According to r²SCAN+rVV10, orthorhombic RbLuCuSe3 [Cmcm] has a normalized first moment of the occupied Cu 3d projected density of states about EF of -2.17 eV, a per-atom electron population of the occupied Se(4p) states of 4.8 and a normalized first moment of the occupied Se 4p projected density of states about EF of -2.12 eV. According to r²SCAN+rVV10, tetragonal SrSnAs [P4/nmm] has a normalized first moment of the occupied As 4p projected density of states about EF of -1.95 eV. At the r2SCAN meta-GGA level, PtInS [Pmn21] shows a normalized first moment of the occupied S 3p projected density of states about EF of -4.61 eV. According to r2SCAN meta-GGA, rhombohedral LaRh4Se8 [R-3m] has a normalized first moment of the occupied Se 4p projected density of states about EF of -3.07 eV.